DFT results

| compound | space group | theory | unit-cell volume (Z = 2) [Å³] |
|---|---|---|---|
| Ti2NbGe2Si4 | C222 | MACE-MPA-0 (machine-learned potential) | 266.1 |